Simulation summary

1. PuThBa2S6 (P21/c): HSE06 calculated band gap 1.96 eV
2. LuFrF4 (C2/c): HSE06 calculated band gap 7.61 eV
3. (H3O)SbBr6·2H2O (P21/c): r2SCAN+rVV10 calculated band gap 1.30 eV
4. Gd2Co2Si5Ge (Amm2): PBEsol+SOC calculated band gap 0.00 eV
5. PaMnNaN3 (C2/m): r²SCAN calculated band gap 0.46 eV
6. CuIr (P4/nmm): HSE06 calculated band gap 0.00 eV
7. NbTiSr2O6 (P4/mmm): HSE06 calculated band gap 0.00 eV
8. RhY2Si2 (010) (C2/m), 6.3 Å film: WC calculated band gap 0.00 eV
9. Ga7N2P5 (I-4m2), +0.75% uniaxial strain along [001]: HSE06 calculated band gap 1.19 eV
10. RbK2LaBr6 (R3), on the lattice of RbK2LaI6: M05 calculated band gap 5.92 eV
11. tin selenide (P-3m1): HSE06 calculated band gap 0.83 eV; vs expt.: SnSe (Pnma): band gap 0.9 eV (approximate)
12. Be16Si16BiAs31 (C2): HSEsol calculated band gap 1.41 eV